[r2SCAN meta-GGA] NiCuZn2 in P4/mmm, #123: B0 = 149 GPa